DFT results

La substituting for Ca in SrCaPI in R3m (1 in 7) was studied in HSE, where its theoretical width of the largest electronic gap close to E_F equals 2.157 eV and its theoretical highest occupied to lowest unoccupied eigenvalue gap equals 0.000 eV. AlPd₄Ti in C2/m was studied in r²SCAN, where its abs(C_Q) for Al equals 3.78 MHz and its highest nuclear quadrupole resonance frequency of aluminum equals 1.11 MHz. ordered Sr₀.₅Ca₀.₅ in Pmma was studied in r²SCAN, where its plasma energy ħω_p equals 1.37 eV, its rms electron group velocity at E_F equals 2.89 ×10⁵ m/s, its electrical resistivity times electron MFP equals 86.8 ×10⁻¹⁶ Ω m², its lowest plasma frequency ω_p equals 1.18 eV, its max. plasma freq. equals 1.64 eV and its best-axis ρλ equals 62.0 ×10⁻¹⁶ Ω m². In₃B₂F₈ in R3̄m was studied in r²SCAN, where its average net Bader charge per In atom equals 0.66 e, its average net Bader charge per B atom equals 2.52 e and its average net Bader charge per F atom equals -0.88 e. Ba2GdMoO6 in C2/m was studied in r²SCAN+U, where its average on-site force constant of Ba equals 85 N/m, its average on-site force constant of Gd equals 244 N/m, its average on-site force constant of Mo equals 456 N/m and its average on-site force constant of O equals 151 N/m. Hg₂Rb₃Br₇ in Cmmm was studied in HSE, where its theoretical energy band gap equals 0.70 eV. Within M06-SX, Al₂GaIn₃N₆ in P3m1 is found to have a theoretical energy band gap of 1.87 eV. La5CuS8 in I-4 was studied in r²SCAN, where its Cu-site V_zz equals 3.78 ×10²¹ V/m², its (V_xx − V_yy)/V_zz at the Cu site equals 0.00, its abs(C_Q) for Cu equals 20.1 MHz and its highest nuclear quadrupole resonance frequency of copper equals 10.0 MHz. Within HISS+SOC, MgSnBr6 in R-3 (+1.5% biaxial strain in the (0001) plane) is found to have a theoretical energy band gap of 2.70 eV. Within HSE, Ni₄AuPdRh₂Ge₄ in I4mm (+1.6% (001) biaxial strain, out-of-plane dimension fixed) is found to have a DOS within ~0.4 eV of E_F of 0.198 states/eV per atom, a strain-induced change in total energy of 8.389 meV/atom and an average in-plane stress (tensile positive) of 6.024 GPa. Sc₂SiC in C2/c was studied in r²SCAN, where its Fermi-level density of states equals 0.11 per eV per atom. In₂Pd₂Zr in Pmmn was studied in r²SCAN, where its Zr-site V_zz equals -6.41 ×10²¹ V/m², its (V_xx − V_yy)/V_zz at the Zr site equals 0.55, its abs(C_Q) for Zr equals 27.3 MHz and its highest nuclear quadrupole resonance frequency of zirconium equals 7.77 MHz. WBa₃N₄ in Pmn2₁ was studied in r²SCAN, where its average Bader volume of Ba equals 28.4 Å^3, its average Bader volume of W equals 13.6 Å^3 and its average Bader volume of N equals 20.0 Å^3. Within r²SCAN+rVV10 shifted to the HSE06 gap, HfCl₂ (hafnium dichloride) in P2₁/m is found to have a direct absorption onset at α = 10 μm⁻¹ of 1.69 eV and a photovoltaic efficiency limit of a 0.5 μm film from direct optical transitions of 28.9 %. Within r²SCAN, NiCoScB₂ in I4̄m2 is found to have a width of the hyperbolic frequency range of 0.00 eV and a ⟨ε_2^inter⟩ (800–2500 nm) of 33. GaV₄Ge in P4/mmm was studied in r²SCAN, where its d_NN(V–V) equals 2.58 Å, its d_NN(V–Ge) equals 2.64 Å and its d_NN(V–Ga) equals 2.68 Å. Within r²SCAN, LaNiAu2 in Cmcm is found to have a bare conduction-electron plasma energy E_p of 3.82 eV, a minimum principal-axis bare plasma energy ħω_p,min of 2.77 eV, an energy of the lowest-lying plasmon of 10.41 eV, a −ε_1/ε_2 at 633 nm of 0.02, a solar absorptivity of the opaque material of 43 % and a T_vis of a 10 nm film of 28 %. Within r²SCAN, AlAu₂Y in P6₃/mmc is found to have a plasma energy ħω_p of 4.67 eV, an rms electron group velocity at E_F of 5.95 ×10⁵ m/s, an electrical resistivity times electron MFP of 14.9 ×10⁻¹⁶ Ω m², a lowest plasma frequency ω_p of 3.80 eV, a max. plasma freq. of 5.04 eV and a best-axis ρλ of 13.2 ×10⁻¹⁶ Ω m². Within r²SCAN+rVV10, a cubic C(100)/trigonal La₂O₃(011̄1) stack, coincidence cell 2 is found to have a W_sep of 2.70 J m-2 and a minimum atom–atom distance between film and substrate of 1.26 Å. Within r²SCAN, the (021) surface plane of BaZn₂B₂O₆ in P2₁2₁2₁ is found to have a surface energy of 0.76 J m-2. Y6C2PS3 in C2/m was studied in r²SCAN, where its DOS within ~0.4 eV of E_F equals 0.162 states/eV per atom. Within PET-OMAD-S (machine-learned potential), BaAgGa3 in I4mm is found to have a formation energy per atom of -0.39 eV atom⁻¹. Within r²SCAN shifted to the HSE06 gap, Gd₄CaON₄ in I4/m is found to have a theoretical onset–gap separation (E_onset − E_gap) of 0.39 eV, a direct absorption onset at α = 10 μm⁻¹ of 1.66 eV, a direct contribution to the absorption coefficient at 589 nm of 13 per μm and a photovoltaic efficiency limit of a 0.5 μm film from direct optical transitions of 17.8 %. C49 zirconium disilicide was studied in LAK, where its formation energy per atom equals -0.55 eV atom⁻¹. As measured, ZrSi2 (Cmcm) has a formation enthalpy of -159 kJ/mol (C49, 298 K). Within r²SCAN, Al₂GeS in Pna2₁ is found to have a net magnetization of 0.00 μB per atom. Within r²SCAN+U, FeMn₂F₈ in I4̄2m is found to have an average Bader volume of Mn of 8.4 Å^3, an average Bader volume of Fe of 7.7 Å^3 and an average Bader volume of F of 12.4 Å^3. Cu₂Pt₂Ti in C2/m was studied in r²SCAN, where its bare conduction-electron plasma energy E_p equals 4.63 eV, its minimum principal-axis bare plasma energy ħω_p,min equals 3.88 eV, its energy of the lowest-lying plasmon equals 21.96 eV, its solar absorptivity of the opaque material equals 42 %, its T_vis of a 10 nm film equals 16 % and its width of the hyperbolic frequency range equals 0.00 eV. Holes in V₂O₅ (vanadium(V) oxide) in C2/m was studied in r²SCAN+SOC, where its highest power factor normalised by the relaxation time at room temperature equals 25 ×10¹⁰ W/(m K² s), its highest power factor normalised by the relaxation time at 600 K equals 43 ×10¹⁰ W/(m K² s) and its highest power factor normalised by the relaxation time at 900 K equals 53 ×10¹⁰ W/(m K² s). Within r²SCAN+U and HSE06, CrMgAgF₆ in P3̄1c is found to have an ion-clamped dielectric constant of 2.25, an ionic dielectric constant of 3.00, a refr. index of 1.50, a Δn of 0.021, an optical reflectivity at photon energies below E_g of 0.040 and an electronic polarisability of 8.52 Å³ per formula unit. Ni₄GeSb in Cmcm was studied in r²SCAN, where its interband part of Im ε(ω) at a photon energy of 0.5 eV equals 82, its interband part of Im ε(ω) at a photon energy of 0.75 eV equals 66, its interband part of Im ε(ω) at a photon energy of 1 eV equals 43, its interband part of Im ε(ω) at a photon energy of 1.25 eV equals 35, its interband part of Im ε(ω) at a photon energy of 1.5 eV equals 29 and its interband part of Im ε(ω) at a photon energy of 2 eV equals 15. YCo(CN)₆ (yttrium hexacyanocobaltate) in P6₃/mmc was studied in r²SCAN (remark: without LO-TO splitting), where its maximum zone-center phonon frequency (no LO-TO splitting) equals 2265 cm⁻¹. a cubic TaC(100)/tetragonal CuAl₂(101) stack was studied in r²SCAN+rVV10, where its W_sep equals 1.80 J m-2, its minimum atom–atom distance between film and substrate equals 2.04 Å and its ΔΦ (TaC relative to CuAl₂) equals -0.975 eV.